Computed values

* 2D heterostructure PdS2/MoSeS: r2SCAN+rVV10 binding energy between the layers 16.8 meV/Å^2, interface spacing 3.21 Å, interfacial dipole step ΔV -0.0848 eV